At the HSE06 hybrid DFT level, V7TiO12 (P1) shows a sizes of the largest moments within atomic spheres (V) of 1.82 μB.
According to HSE06 hybrid DFT, In2CeTlI6 (R3) has a sizes of the largest moments within atomic spheres (Ce) of 1.01 μB.
According to HSE06 hybrid DFT, TiLiF4 (Cmmm) has a sizes of the largest moments within atomic spheres (Ti) of 0.69 μB.
At the HSE06 hybrid DFT level, CuMg2P2O8 (P-1) shows a sizes of the largest moments within atomic spheres (Cu) of 0.77 μB.
According to HSE06 hybrid DFT, W3RbCl9 (P-3) has a sizes of the largest moments within atomic spheres (W) of 1.06 μB.
At the HSE06 hybrid DFT level, Cs2WI6 (Fm-3m) shows a sizes of the largest moments within atomic spheres (W) of 1.49 μB.
At the HSE06 hybrid DFT level, C14H10CuN4O6S2 (P-1) shows a sizes of the largest moments within atomic spheres (Cu) of 0.78 μB.
At the HSE06 hybrid DFT level, C10H24CuN4O14 (P-1) shows a sizes of the largest moments within atomic spheres (Cu) of 0.78 μB.
At the HSE06 hybrid DFT level, CoPO4·H2O (C2/c) shows a sizes of the largest moments within atomic spheres (Co) of 3.08 μB and a sizes of the largest moments within atomic spheres (O) of 0.14 μB.
According to HSE06 hybrid DFT, V2NaBr6 (C2/m) has a sizes of the largest moments within atomic spheres (V) of 2.52 μB.
According to HSE06 hybrid DFT, Ni2CrO5B ludwigite has a sizes of the largest moments within atomic spheres (Cr) of 2.46 μB, a sizes of the largest moments within atomic spheres (Ni) of 1.71 μB and a sizes of the largest moments within atomic spheres (O) of 0.14 μB.
According to HSE06 hybrid DFT, PaSr6O8 (Fm-3m) has a sizes of the largest moments within atomic spheres (Pa) of 0.67 μB.